Computed values

Calculations on L12 YbIn3 with LDA yield a formation energy per atom of -0.46 eV/atom.
Calculations on AgGe2Te3 (space group Immm, orthorhombic) with r2SCAN+rVV10 yield a formation energy per atom of -0.04 eV/atom.
Calculations on Ba2CdZnAs2F2 (space group P-4m2, tetragonal) with r²SCAN yield a formation energy per atom of -2.09 eV/atom.
With r²SCAN, we obtain for Ag2Cr2O7 (space group P-1) a formation energy per atom of -1.38 eV/atom. In experiments on it, the formation enthalpy is -1.148 eV/atom (298 K).
With r2SCAN+U+rVV10, we obtain for Cs2CuNiCl6 (space group I4/mmm) a formation energy per atom of -1.47 eV/atom.
With r²SCAN, we obtain for Th2Rh2Pb (space group P4/mbm, tetragonal) a formation energy per atom of -0.89 eV/atom.
With r²SCAN, we obtain for Fe5Ge (space group P-3m1, trigonal) a formation energy per atom of -0.05 eV/atom.
Calculations on Cr3Ir (space group Pm-3n, cubic) with r2SCAN+rVV10 yield a formation energy per atom of -0.03 eV/atom.
With r²SCAN, we obtain for W5Sb4 (space group I4/m, tetragonal) a formation energy per atom of 0.38 eV/atom.
With r2SCAN+rVV10, we obtain for TiGeTe (space group Immm, orthorhombic) a formation energy per atom of -0.50 eV/atom.
Calculations on La2Ru2Zn (space group Immm, orthorhombic) with HSE06 yield a formation energy per atom of -0.28 eV/atom.
Calculations on Hg4SSe2Te (space group P3m1, trigonal) with r²SCAN yield a formation energy per atom of -0.21 eV/atom.